Calculated properties

Formula  Space group  Case  Theory  Result
rutile germanium(IV) oxide  P42/mnm  Al(Ge)-Sb(Ge) complex  HSE06  Eb (energy released on pairing) for Fermi level at the valence band maximum 0.23 eV; Eb (energy released on pairing) for Fermi level in the middle of the gap 0.47 eV; Eb (energy released on pairing) for Fermi level at the conduction band minimum 0.47 eV; Eb (energy released on pairing) for neutral defects 3.97 eV
quartz (silicon(IV) oxide)  P3221  B(Si)-Hf(Si) complex  PBE0  Eb (energy released on pairing) for B(Si)⁰ + Hf(Si)⁰ -> (B(Si)-Hf(Si))⁰ 0.43 eV; Eb (energy released on pairing) for B(Si)⁻¹ + Hf(Si)⁰ -> (B(Si)-Hf(Si))⁻¹ 0.27 eV
indium gallium zinc oxide  P2/m  Mg(Zn)-N(O) complex, ordered alloy  HSE06  Eb (energy released on pairing) for Fermi level in the middle of the gap -0.16 eV; Eb (energy released on pairing) for Fermi level at the conduction band minimum -0.08 eV; Eb (energy released on pairing) for neutral defects -0.16 eV
sphalerite-type cadmium(II) telluride  -  Na(Cd)-P(Te) complex  r²SCAN  Eb (energy released on pairing) for Na(Cd)⁻¹ + P(Te)⁻¹ -> (Na(Cd)-P(Te))⁻² -0.66 eV